Simulation summary

BaSrCa2O2S2 (P3m1) by PBEsol => energy of formation -2.39 eV per atom
La₃Sc₂Ge₃ (P6₃/mcm) by r²SCAN => plasma frequency 1.76 eV, rms Fermi velocity 2.28 ×10⁵ m/s, resistivity times mean free path 40.8 ×10⁻¹⁶ Ω m², lowest plasma frequency 1.61 eV, highest plasma frequency 2.03 eV, resistivity times mean free path along best axis 33.1 ×10⁻¹⁶ Ω m²